When TiReB in Cmcm is calculated with r2SCAN, the volume of the unit cell (Z = 4) is 140.5 Å³.
We ran r2SCAN0 on half-Heusler MnPtSn in F-43m and found that its volume of the unit cell is 242.6 Å³ and its number of atoms in the cell is 12.
When InBN2 in R3m is calculated with PBEsol, the volume of the unit cell (hexagonal axes, 12 atoms) is 125.0 Å³.
We ran r2SCAN on Rb4SiO4 in P-1 and found that its volume of the unit cell is 361.6 Å³ and its number of formula units Z is 2.
We ran revTPSS on α-AgGaO2 and found that its volume of the unit cell (hexagonal axes, Z = 3) is 145.1 Å³.
We ran r2SCAN+rVV10 on Rb2AgCuCl6 in Fm-3m and found that its volume of the unit cell is 957.6 Å³ and its number of atoms in the cell is 40.
When GeSi4C5 in P3m1 is calculated with LDA, the volume of the unit cell is 105.0 Å³ and the number of atoms in the cell is 10.
When FePtNi2 in Pmm2 is calculated with RPBE, the volume of the unit cell (Z = 3) is 154.2 Å³.